## KAgUSe3 (Cmcm)
r2SCAN+rVV10 results
electron effective mass: 4.60 m₀